Calculated properties

crystal & space group & case & functional & remark & result \\
\hline
Nb2BP & P63/mmc, hexagonal & - & PET-OMAD-S (machine-learned potential) & - & lowest ω_opt(Γ) (< 0 if imaginary) 126.5 1/cm \\
intermetallic Pd6Cu5Au & Cmmm, orthorhombic & - & r2SCAN & - & enthalpy of formation -0.10 eV per atom \\
La2O3 & R-3c & - & PBEsol & - & lowest ω_opt(Γ) (< 0 if imaginary) 113.2 1/cm; direction-averaged lattice contribution to the thermal conductivity at 300 K 5.408 W m⁻¹ K⁻¹; lattice contribution to the thermal conductivity normal to the c axis at 300 K 5.859 W m⁻¹ K⁻¹; lattice contribution to the c-axis thermal conductivity at 300 K 4.506 W m⁻¹ K⁻¹; Tr(κL)/3 at 300 K with zero isotopic mass variance 5.408 W m⁻¹ K⁻¹ \\
HfNi2B2 & I4/mmm & - & r2SCAN & - & bulk modulus K 254 GPa \\
MoPd5Au2 & I4/mmm & - & r2SCAN & - & molybdenum electric field gradient (Vzz) -1.91 ×10²¹ V/m²; EFG asymmetry (Mo) 0.12; Mo quadrupolar coupling magnitude 1.02 MHz; highest-frequency Mo NQR line 0.305 MHz \\
Ca2BiScO6 & P21/c & electrons & HSE06 + SOC & - & (S²σ/τ)_max at T = 300 K 8.3 ×10¹⁰ W/(m K² s); (S²σ/τ)_max at T = 600 K 27 ×10¹⁰ W/(m K² s); (S²σ/τ)_max at T = 900 K 45 ×10¹⁰ W/(m K² s) \\
Sc3ZrO & P4/mmm & - & r2SCAN & - & L* 74; CIELAB a* 5; b* value 1; chroma C* 5 \\
Zr2Rh4Ga3 & C2/m & - & r2SCAN & elastically unstable & elastic modulus c46 4.1 GPa \\